First-principles data

DFT-r2SCAN gives tetragonal Hf2TlSi2Sb2 (#139) a volume of 23.2 Å³/atom. SOGGA predicts that tetragonal TiCuZn (#99) has a formation energy of -0.10 eV/atom. r²SCAN+rVV10 gives trigonal ZnAlSbTe (11-22) (#156) a surface energy of 0.69 J/m2. r²SCAN+rVV10 predicts that C10H12CuN4O6S2 (P-1) has an other spins edge below the valence band top of 0.01 eV and an other spins edge above the conduction band bottom of 1.65 eV. r²SCAN with HSE06 band edges gives the sulfur vacancy in hexagonal La3AgSiS7 (#173) (multiplicity 6, Wyckoff letter c, fractional position 0.12, 0.59, 0.77) (remark: further charges may be stable) an emission width at 300 K (electron capture at charge +1) of 0.51 eV. r²SCAN with HSE06 band edges predicts that Sr on Ag's site in AgHg2GaS4 (I-42m) (in the growth that favours it most) has a formation energy with Fermi level at valence band top (charge +1) of -0.04 eV and a formation energy with Fermi level at valence band top (charge 0) of 1.14 eV. DFT-HSE06 gives rhombohedral FeAsF6 (#148) (remark: not the ground state) a volume of 14.9 Å³/atom. DFT-PBEsol gives monoclinic Ba4Y3LuO10 (#8) a volume of 17.9 Å³/atom.